formula  space group  theory  shortest distance from Se to its first shell of neighbours [Å]  longest distance from Se to its first shell of neighbours [Å]
Ta2Se3  P21/m  r2SCAN  2.514  3.074